Computed values

We ran r2SCAN with the coupling to phonons on Al1 La3 (No. 221) and found that its electronic specific heat coefficient γ calculated with r2SCAN is 63.62 mJ/(mol K²).

When Cs1 Hg4 Sr1 (No. 191) is calculated with r2SCAN with the coupling to phonons, the electronic specific heat coefficient γ calculated with r2SCAN is 12.95 mJ/(mol K²).

We ran r2SCAN with the coupling to phonons on B3 Ni1 W3 (No. 63) and found that its electronic specific heat coefficient γ calculated with r2SCAN is 6.12 mJ/(mol K²).

When TmRu2 (P63/mmc) is calculated with r2SCAN with the coupling to phonons, the electronic specific heat coefficient γ calculated with r2SCAN is 13.79 mJ/(mol K²).

We ran r2SCAN with the coupling to phonons on Ga1 N1 Sc3 (No. 221) and found that its electronic specific heat coefficient γ calculated with r2SCAN is 6.10 mJ/(mol K²).